* Mn$_{24}$SnSi$_{7}$O$_{32}$F$_{16}$ (Cm): r2SCAN+U unit cell volume (160 atoms) 1955 Å³, volume per atom 12.22 Å³
* CuBiO$_{2}$ (P3m1): MACE-MPA-0 (machine-learned potential) unit cell volume 65.67 Å³, number of atoms in the cell 4, volume per atom 16.42 Å³
* S (P3121): r2SCAN+D4 unit cell volume (3 atoms) 75.77 Å³
* TiCo$_{2}$NiAl$_{2}$ (Amm2): PET-OMat-S (machine-learned potential) unit cell volume 148.1 Å³, number of formula units Z 2